DFT results

orthorhombic LaZr3N5 (lanthanum zirconium nitride) (Pnma, orthorhombic) | r²SCAN | theoretical density: 6.54 g/cm³ | E_compound − E_competing phases: 176 meV/atom | atomisation energy per atom: 6.62 eV/atom
hexagonal intermetallic Mg2NiAl (P63/mmc, hexagonal) | r²SCAN | theoretical density: 3.358 g/cm³ | mean nearest-neighbour distance: 2.634 Å | lattice constant a: 4.254 Å | cell parameter along the c axis: 8.474 Å | mean nearest-neighbour (NN) distance of nickel for a coordination number of 11: 2.730 Å
amorphous (Al2O3)0.624(SiO2)0.291(Sc2O3)0.085 | a learned potential | mass per unit volume: 2.906 g/cm³ | atomic density (N): 83.256 atoms/nm³ | average cation CN: 4.520
Cd4Te3S (Pmn21) | r2SCAN+rVV10 | theoretical density: 5.61 g/cm³ | E_compound − E_competing phases: 14 meV/atom | atomisation energy per atom: 2.56 eV/atom